DFT results

At the r2SCAN meta-GGA level, Mg₂Ti₇O₁₅ [P2₁/m, #11] shows a modulus of rigidity of 76 GPa and a Young's modulus (Y) of 199 GPa.
At the r2SCAN meta-GGA level, Ti₃Cu₃N [Fd-3m, #227] shows a modulus of rigidity of 82.6 GPa, a Young's modulus (Y) of 215 GPa, a Poisson's ratio (μ) of 0.30, a mass density of 6.67 g cm⁻³, a modulus of hydrostatic compression of 178 GPa and a universal anisotropic index of 0.08.